Calculated properties

Calculations on hexagonal ordered Fe3Ge0.5Si0.5 (P-6m2, #187) with r²SCAN yield a magnetization M of 1.85 μB/atom.

Calculations on monoclinic OsPd6Pt9P2 (C2/m, #12) with r²SCAN yield a calculated bandgap of 0.00 eV.

With r2SCAN+U, we obtain for monoclinic Rb3CrCl5 (C2/c, #15) a V/N of 30.4 Å³ per atom.

Calculations on cubic Li2PtH6 (Fm-3m, #225) with r²SCAN yield a density ρ of 4.77 g/cm^3, a decomposition energy (negative if stable) of -52 meV/atom and a cohesion energy of 2.96 eV per atom.